* 2H-WS2 (P63/mmc), +3% uniaxial strain along [11-20], other dimensions held: HSE06+D3(BJ) theoretical bandgap 1.34 eV [lab value: unstrained WS2 (P63/mmc): band gap = 1.4 eV (indirect, bulk)]